Computed values

Within DFT (r2SCAN), Lu5Os2O12 in C2/m is found to have an energy of formation of -2.94 eV per atom.
Within DFT-PBEsol, SbGaS$_2$Se in Cm is found to have an energy of formation of -0.33 eV per atom.
Within DFT (LDA), TaAu in Cmme is found to have an energy of formation of -0.13 eV per atom.
Within r2SCAN+U, FeTcF$_6$ in P$\bar{1}$ is found to have an energy of formation of -2.52 eV per atom.
Within DFT (r2SCAN), LaRh$_3$C in Pm$\bar{3}$m is found to have an energy of formation of -0.41 eV per atom.
Tm$_3$Ni$_6$Al$_2$ in Im$\bar{3}$m was studied in DFT (r2SCAN), where its energy of formation equals -0.60 eV per atom.
Within r2SCAN+rVV10, ordered Mg$_{0.2}$Cd$_{0.8}$Se in I$\bar{4}$ is found to have an energy of formation of -0.87 eV per atom.
Ru2Hf2C3 in C2/m was studied in DFT (r2SCAN), where its energy of formation equals -0.49 eV per atom.
Within r2SCANh, K$_2$Sb$_4$O$_{11}$ in C2/m is found to have an energy of formation of -1.66 eV per atom.
Within r2SCAN+rVV10, MgIrAs2Se6 in Pbca is found to have an energy of formation of -0.42 eV per atom.
Within DFT (r2SCAN), Ta$_5$Pt$_2$ in I4/mmm is found to have an energy of formation of -0.39 eV per atom.
AuSb in P6$_3$/mmc was studied in r2SCAN+rVV10, where its energy of formation equals 0.03 eV per atom.
LuTiN2 in P4/nmm was studied in r2SCAN+rVV10, where its energy of formation equals -1.97 eV per atom.
Ca$_2$Rh$_{12}$Si$_7$ in P$\bar{3}$ was studied in DFT (r2SCAN), where its energy of formation equals -0.92 eV per atom.
Within DFT (r2SCAN), Sr$_3$Pt$_2$ in R$\bar{3}$ is found to have an energy of formation of -0.81 eV per atom.
Within DFT (r2SCAN), NbCr$_3$C$_3$ in R3m is found to have an energy of formation of -0.15 eV per atom.
Within WC, Be$_2$Si$_2$P$_3$As in C2 (remark: doubtful: it includes the strain energy of another functional's geometry) is found to have an energy of formation of -0.35 eV per atom.
V$_2$AuAl in I4/mmm was studied in rSCAN, where its energy of formation equals -0.29 eV per atom.
CuZn$_2$Ge in P6$_3$/mmc was studied in vdW-DF-C09 (remark: doubtful: it includes the strain energy of another functional's geometry), where its energy of formation equals 0.12 eV per atom.
LaW2B6 in Immm was studied in DFT (r2SCAN), where its energy of formation equals -0.47 eV per atom.
Within BEEF-vdW, V$_3$Sn in P4/mmm is found to have an energy of formation of -0.02 eV per atom. Experimentally, V3Sn (cubic, Pm-3n) has a formation enthalpy of -66.9 kJ/mol (298 K).
Within DFT (r2SCAN), Dy$_5$Si$_3$B in P6$_3$/mcm is found to have an energy of formation of -0.62 eV per atom.
Within DFT (r2SCAN), Hf$_2$VFeAl$_2$ in Amm2 is found to have an energy of formation of -0.34 eV per atom.
Within mBEEF, CsLiCu2Br4 in I222 is found to have an energy of formation of -1.21 eV per atom.